First-principles data

monoclinic Sr2PdTeO6 (No. 12)
functional: DFT-r2SCAN
incompressibility: 121 GPa

orthorhombic Pd3As2P4 (No. 61)
functional: DFT-r2SCAN
incompressibility: 111 GPa

cubic Zr3V3C (No. 227)
functional: DFT-r2SCAN
incompressibility: 110 GPa

monoclinic C8H4O4Zn (No. 14)
functional: r2SCAN+rVV10
incompressibility: 18 GPa